DFT results

At the r²SCAN+rVV10 and r²SCAN level, orthorhombic Ge₂TeSe (space group Pmc2₁) (remark: signs depend on the cell's orientation) shows a piezoelectric modulus d15 of -355 pC/N, a piezoelectric modulus d24 of -409 pC/N, a piezoelectric modulus d31 of -13.3 pC/N, a piezoelectric modulus d32 of 11.7 pC/N and a piezoelectric modulus d33 of -2.2 pC/N. At the r²SCAN level, Bi7O5F11 (space group C2) (remark: signs depend on the cell's orientation) shows a piezoelectric modulus d34 of 9.6 pC/N and a piezoelectric modulus d36 of 12.6 pC/N. According to r²SCAN+rVV10 and r²SCAN, Sr2ZnSb2 (space group Cmc21) (remark: signs depend on the cell's orientation) has a piezoelectric modulus d15 of -1.5 pC/N, a piezoelectric modulus d24 of -14.4 pC/N, a piezoelectric modulus d31 of -7.2 pC/N, a piezoelectric modulus d32 of -22.3 pC/N and a piezoelectric modulus d33 of 41.4 pC/N. According to r²SCAN, trigonal La₆ZnGe₂S₁₄ (space group P3) (remark: signs depend on the cell's orientation) has a piezoelectric modulus d11 of 1.7 pC/N, a piezoelectric modulus d14 of 0.5 pC/N, a piezoelectric modulus d15 of 3.5 pC/N, a piezoelectric modulus d22 of 1.6 pC/N, a piezoelectric modulus d31 of 7.6 pC/N and a piezoelectric modulus d33 of -17.4 pC/N. At the r²SCAN level, ZnInON (space group Pca21) (remark: signs depend on the cell's orientation) shows a piezoelectric modulus d15 of 8.7 pC/N, a piezoelectric modulus d24 of 9.6 pC/N, a piezoelectric modulus d31 of 5.4 pC/N, a piezoelectric modulus d32 of 6.0 pC/N and a piezoelectric modulus d33 of -12.5 pC/N. At the r²SCAN level, LBO (LiB3O5) (space group Pna21) (remark: signs depend on the cell's orientation) shows a piezoelectric modulus d15 of 2.8 pC/N, a piezoelectric modulus d24 of 0.3 pC/N, a piezoelectric modulus d31 of 3.1 pC/N, a piezoelectric modulus d32 of -4.7 pC/N and a piezoelectric modulus d33 of 3.6 pC/N. According to r²SCAN+U and HSE06, triclinic Mn₂FeWO₆ (space group P1) (remark: signs depend on the cell's orientation) has a piezoelectric modulus d11 of -3.7 pC/N, a piezoelectric modulus d12 of 5.3 pC/N, a piezoelectric modulus d13 of 0.5 pC/N, a piezoelectric modulus d14 of 15.1 pC/N, a piezoelectric modulus d15 of -8.5 pC/N and a piezoelectric modulus d16 of 8.8 pC/N. At the r²SCAN level, triclinic RhSi₃P₂ (space group P1) (remark: signs depend on the cell's orientation) shows a piezoelectric modulus d21 of 0.8 pC/N, a piezoelectric modulus d22 of -0.6 pC/N, a piezoelectric modulus d23 of -0.1 pC/N, a piezoelectric modulus d24 of 0.3 pC/N, a piezoelectric modulus d25 of -0.4 pC/N and a piezoelectric modulus d26 of 0.5 pC/N. According to r²SCAN+rVV10 and r²SCAN, monoclinic Mg₃Se₂S (space group Cc) (remark: signs depend on the cell's orientation) has a piezoelectric modulus d11 of 4.1 pC/N, a piezoelectric modulus d12 of -4.1 pC/N, a piezoelectric modulus d13 of 0.0 pC/N, a piezoelectric modulus d15 of 5.6 pC/N, a piezoelectric modulus d24 of 5.9 pC/N and a piezoelectric modulus d26 of -8.1 pC/N. At the r²SCAN+rVV10 and r²SCAN level, orthorhombic Ca₂CdAs₂ (space group Cmc2₁) (remark: signs depend on the cell's orientation) shows a piezoelectric modulus d15 of 1.4 pC/N, a piezoelectric modulus d24 of -7.1 pC/N, a piezoelectric modulus d31 of -0.7 pC/N, a piezoelectric modulus d32 of -15.7 pC/N and a piezoelectric modulus d33 of 26.7 pC/N. According to r²SCAN and PBEsol+U, NiAsF (space group P21) (remark: signs depend on the cell's orientation) has a piezoelectric modulus d34 of 0.1 pC/N and a piezoelectric modulus d36 of 0.0 pC/N. At the r²SCAN level, monoclinic YScSi₂O₇ (space group C2) (remark: signs depend on the cell's orientation) shows a piezoelectric modulus d34 of 11.1 pC/N and a piezoelectric modulus d36 of -8.5 pC/N.